Calculations on NiInGaF6 in P312, #149 (temp. 300 K) with r2SCAN+U yield an ω at 50% κph accumulation of 102 cm⁻¹ and an ω at 90% κph accumulation of 230 cm⁻¹.

With r²SCAN, we obtain for CuPtGaO4 in Imma, #74 (temp. 600 K) an ω at 50% κph accumulation of 53 cm⁻¹ and an ω at 90% κph accumulation of 224 cm⁻¹.

Calculations on CuAl5Te8 in C2 (at 600 K) with r2SCAN+rVV10 yield an ω at 50% κph accumulation of 34 cm⁻¹ and an ω at 90% κph accumulation of 75 cm⁻¹.

Calculations on calcium copper titanate (CaCu3Ti4O12) in Im-3, #204 (temp. 600 K) with r²SCAN yield an ω at 50% κph accumulation of 107 cm⁻¹ and an ω at 90% κph accumulation of 312 cm⁻¹.